intermetallic RuRhNiAg [Cmm2, No. 35]; PET-OMat-S (machine-learned potential); volume of the conventional unit cell (Z = 2) 114.8 Å³
Cu3TiS4 [P-43m]; r2SCAN; volume of the unit cell (Z = 1) 161.4 Å³; volume per atom 20.17 Å³